Computed values

formula	symmetry	system	functional	remark	result
Mg2SrO3	Immm, no. 71	mobile electrons	r2SCAN + spin-orbit coupling	-	max. power factor/τ (T = 300 K) 3.4 ×10¹⁰ W/(m K² s); max. power factor/τ (T = 600 K) 11 ×10¹⁰ W/(m K² s); max. power factor/τ (T = 900 K) 22 ×10¹⁰ W/(m K² s)
Al2Zn3S6	R3, no. 146	hole carriers	r2SCAN + spin-orbit coupling	-	max. power factor/τ (T = 300 K) 11 ×10¹⁰ W/(m K² s); max. power factor/τ (T = 600 K) 23 ×10¹⁰ W/(m K² s); max. power factor/τ (T = 900 K) 32 ×10¹⁰ W/(m K² s)
Cu9SbAs2S12	I-42m, no. 121	mobile electrons	HSE06 + spin-orbit coupling	-	max. power factor/τ (T = 300 K) 5.0 ×10¹⁰ W/(m K² s); max. power factor/τ (T = 600 K) 14 ×10¹⁰ W/(m K² s); max. power factor/τ (T = 900 K) 25 ×10¹⁰ W/(m K² s)
ZrTe5	Cmcm	holes	r2SCAN + spin-orbit coupling	The undoped crystal's own electrons and holes change the coefficient by 10 μV/K or more up to 10¹⁹ per cm³ at 300 K, up to 10²⁰ at 600 K and up to 10²⁰ at 900 K, and the second set's often at heavier doping and lower temperature too. Those values, of which some even have their sign reversed, hang on the gap, and on giving electrons and holes the same relaxation time. r2SCAN usually makes a gap too narrow. HSE06 gives these bands a gap of 0.07 eV	maximum S²σ/τ at 300 K for abs(S) ≥ 100 μV/K 11 ×10¹⁰ W/(m K² s); maximum S²σ/τ at 900 K for abs(S) ≥ 100 μV/K 49 ×10¹⁰ W/(m K² s)